First-principles data

- Ra3CdNb2O9 [P-3m1]: r²SCAN number of electrons in occupied 4d states per Cd atom 9.9, band center ε_4d − E_VBM of occupied Cd states -6.29 eV, number of electrons in occupied 4d states per Nb atom 2.6, band center ε_4d − E_VBM of occupied Nb states -3.09 eV, number of electrons in occupied 2p states per O atom 5.1, band center ε_2p − E_VBM of occupied O states -1.70 eV
- Ca₂FeH₆ (calcium iron hydride) [No. 225]: r2SCAN shifted to the HSE06 gap direct optical absorption onset E_onset at 10 μm⁻¹ 5.37 eV, direct absorption coefficient at 589 nm 0.00 per μm, ideal solar conversion efficiency of a 0.5 micron thick PV cell without phonon-assisted absorption 0.0 %
- AgNi₂Pt₃ [No. 123]: r²SCAN density of states at the Fermi energy including spin-orbit interaction 0.82 per eV per atom
- BaFe₂Ga₉ [No. 191]: r²SCAN unscreened Drude ħω_p 2.34 eV, minimum unscreened plasma energy over polarizations 2.15 eV, energy of the lowest plasmon mode 13.43 eV, solar absorptance of an opaque sample 41 %, T_vis of a 10 nm film 11 %, spectral width of the hyperbolic regime 0.00 eV
- 3R-tungsten disulfide: r2SCAN + SOC (remark: The undoped crystal's own electrons and holes change the coefficient by 10 μV/K or more up to 10¹⁸ per cm³ at 900 K, and the second set's often at heavier doping and lower temperature too. Those values hang on the gap, and on giving electrons and holes the same relaxation time. r2SCAN usually makes a gap too narrow. HSE06 gives these bands a gap of 1.45 eV) undoped Seebeck coefficient at 600 K in the density-of-states scattering model 413 uV/K, undoped Seebeck coefficient at 900 K in the density-of-states scattering model 362 uV/K
- C₁₂H₁₈O₄ [No. 2]: HSE06 calculated Eg^dir 6.51 eV, bandgap calculated with spin–orbit coupling (SOC) 6.50 eV
- P3121 Te(10-10) on R-3m TlSbTe2(10-14): r2SCAN+rVV10 separation work 0.37 J/m^2, minimum interfacial distance 3.36 Å, interface dipole 0.14 eV
- BaCuF₇In [No. 14], temperature: 300: Boltzmann equation in the hybrid HSE06 mode-averaged phonon linewidth normalized by frequency at 300 K with the HSE06 hybrid functional 13.0 %
- zinc-blende germanium carbide: r2SCAN+rVV10 mass per unit volume 5.93 g/cm³, energy relative to competing phases 336 meV/atom, cohesive energy per atom 5.55 eV/atom
- Ba2Zn2Sn [C2/c], on the lattice of Ba2Au2Sn: r²SCAN mean nearest-neighbour distance 2.987 Å, average nearest-neighbor distance at the 10-coordinate Zn site 3.304 Å
- antifluorite Rb2S [Fm-3m]: DD-RSH-CAM calculated VBM–CBM gap 4.2 eV
- F₆GeSn₂ [No. 2]: r²SCAN E_form -2.3 eV/atom
- Ca₂O₈Se₃ [No. 2]: r²SCAN conduction-band effective mass at 36° from the normal to the (001) plane 0.95 m_e, effective electron mass at 37° to the a direction 5.8 m_e, conduction-band effective mass at 7° to the b direction 18 m_e
- Pt₅Ti₃ [No. 69]: r²SCAN Bader partial charge averaged over Ti sites 1.52 e, Bader partial charge averaged over Pt sites -0.91 e
- Mg₂NiSi [No. 194]: PBEsol lowest zone-centre optic mode frequency (negative when imaginary) 117.1 cm⁻¹
- Cl₉Cs₃Lu₂ [No. 167]: r2SCAN+rVV10 shifted to the HSE06 gap refractive index in the long-wavelength limit 1.72, electronic dielectric constant 2.96, n(589 nm) 1.74, Δn(λ → ∞) 0.014, 589 nm birefringence 0.016, Abbe number (νd) 46